Computed values

RuHfNa$_{3}$O$_{6}$ (space group R$\bar{3}$c) by r2SCAN → volume of the conventional unit cell (hexagonal axes, Z = 6) 835.6 Å³
Be$_{2}$La$_{2}$O$_{5}$ (space group C2/c) by r2SCAN → volume of the conventional unit cell 411.5 Å³, number of atoms in the cell 36
Y$_{4}$N$_{2}$S$_{2}$Se (space group C2/m) by HSE06 → volume of the conventional unit cell 391.3 Å³, number of atoms in the cell 18
SnCdP$_{2}$ (space group R3m) by PET-MAD-S 1.6 (machine-learned potential) → volume of the conventional unit cell (hexagonal axes) 309.2 Å³, number of formula units Z 3, volume per atom 25.77 Å³
Sn2GeS2Se4 (space group P3m1) by rVV10 → volume of the conventional unit cell 222.7 Å³, number of atoms in the cell 9, volume per atom 24.74 Å³
rock-salt HfN by LAK → volume of the conventional unit cell (Z = 4) 93.88 Å³
ZnBa (space group Cmcm) by r2SCAN → volume of the conventional unit cell 278.9 Å³, number of formula units Z 4
Al$_{5}$N$_{3}$As$_{2}$ (space group C2) by r2SCAN → volume of the conventional unit cell 285.8 Å³, number of formula units Z 2, volume per atom 14.29 Å³
Fe$_{2}$Ca$_{2}$N$_{3}$ (space group C2/m) by PET-OMat-S (machine-learned potential) → volume of the conventional unit cell 177.9 Å³, number of formula units Z 2, volume per atom 12.71 Å³
cubic perovskite BiKO$_{3}$ by rSCAN → volume of the conventional unit cell 74.44 Å³, number of atoms in the cell 5
SrGeSSe (space group P4/mmm) by r2SCAN → volume of the conventional unit cell (4 atoms) 103.0 Å³
InSb by PET-OMat-S (machine-learned potential) → volume of the conventional unit cell 292.0 Å³, number of atoms in the cell 8
Bi$_{3}$AgO$_{6}$ (space group P2/m) by SevenNet-l3i5 (machine-learned potential) → volume of the conventional unit cell 157.5 Å³, number of formula units Z 1
VNi4Ga (space group P-1) by BEEF-vdW → volume of the conventional unit cell 70.73 Å³, number of formula units Z 1, volume per atom 11.79 Å³
CoCdK$_{2}$P$_{2}$ (space group Cmce) by PBE → volume of the conventional unit cell 1147 Å³, number of formula units Z 8
ordered Ge$_{0.5}$Si$_{2.5}$C (space group Pmm2) by GFN1-xTB (tight binding) → volume of the conventional unit cell 129.1 Å³, number of atoms in the cell 8
WVHf (space group Imma) by r2SCAN → volume of the conventional unit cell 205.1 Å³, number of atoms in the cell 12
Ga2InP2Sb (space group P3m1) by RPBE → volume of the conventional unit cell (Z = 1) 159.1 Å³
Pd$_{3}$MoSi$_{5}$ (space group P3m1) by PBEsol → volume of the conventional unit cell 143.5 Å³, number of formula units Z 1, volume per atom 15.95 Å³
rock-salt BaTe (space group Fm$\bar{3}$m) by r2SCAN → volume of the conventional unit cell 352.3 Å³, number of atoms in the cell 8
Al$_{6}$CrZr (space group P4/mmm) by MACE-MPA-0 (machine-learned potential) → volume of the conventional unit cell 127.3 Å³, number of formula units Z 1, volume per atom 15.91 Å³
CuMgGe (space group P4/nmm) by r2SCAN → volume of the conventional unit cell 97.86 Å³, number of formula units Z 2
YSc3O6 (space group R3) by PBE → volume of the conventional unit cell (hexagonal axes, Z = 3) 375.6 Å³, volume per atom 12.52 Å³
ReCa$_{3}$N$_{3}$ (space group P6$_{3}$/m) by r2SCAN → volume of the conventional unit cell 239.3 Å³, number of formula units Z 2